First-principles data

1. (11-20)-oriented BaLaNO surface (R3m), 7.5 Å film: DFT-r2SCAN E_vac − E_VBM 2.2 eV